Computed values

Task: estimate the DFT-r2SCAN result for Ba2Fe2O5 (Ama2).
Answer: maximum altermagnetic spin splitting 0.14 eV, mean altermagnetic band splitting 0.021 eV and energy of the lowest non-altermagnetic order relative to the lowest altermagnetic order 47.0 meV per magnetic atom

Q: What does r²SCAN+U give for CoF₃ (C2/c)?
A: The maximum altermagnetic spin splitting is 0.27 eV, the mean altermagnetic band splitting is 0.061 eV and the energy of the lowest non-altermagnetic order relative to the lowest altermagnetic order is 34.6 meV per magnetic atom.

Q: What does DFT-r2SCAN give for alpha-Cu₂V₂O₇?
A: The maximum altermagnetic spin splitting is 0.12 eV, the mean altermagnetic band splitting is 0.018 eV and the energy of the lowest non-altermagnetic order relative to the lowest altermagnetic order is 2.2 meV per magnetic atom.

Q: What does DFT-r2SCAN give for orthorhombic YMnO3 (Pnma)?
A: The maximum altermagnetic spin splitting is 0.07 eV, the mean altermagnetic band splitting is 0.011 eV and the energy of the lowest non-altermagnetic order relative to the lowest altermagnetic order is 2.5 meV per magnetic atom.

Q: What does r²SCAN+U give for MgNiO₂ (Pnnm)?
A: The maximum altermagnetic spin splitting is 0.43 eV, the mean altermagnetic band splitting is 0.061 eV and the energy of the lowest non-altermagnetic order relative to the lowest altermagnetic order is 26.3 meV per magnetic atom.

Task: estimate the r²SCAN+U result for NaMnO2 (I41/amd).
Answer: maximum altermagnetic spin splitting 0.30 eV and mean altermagnetic band splitting 0.079 eV

Q: What does r²SCAN+U give for Ni₂Ge₃O₆(CO₃)₂ (C2/m)?
A: The maximum altermagnetic spin splitting is 0.26 eV, the mean altermagnetic band splitting is 0.053 eV and the energy of the lowest non-altermagnetic order relative to the lowest altermagnetic order is -0.1 meV per magnetic atom.

Q: What does DFT-r2SCAN give for Ba₄Mn₃O₁₀ (Cmce)?
A: The maximum altermagnetic spin splitting is 0.07 eV, the mean altermagnetic band splitting is 0.008 eV and the energy of the lowest non-altermagnetic order relative to the lowest altermagnetic order is -0.3 meV per magnetic atom.